Computed values

Formula & Symmetry & Method & Net magnetic moment [μB/formula unit] \\
\hline
TcOs & P-6m2 & r2SCAN meta-GGA & 0.00 \\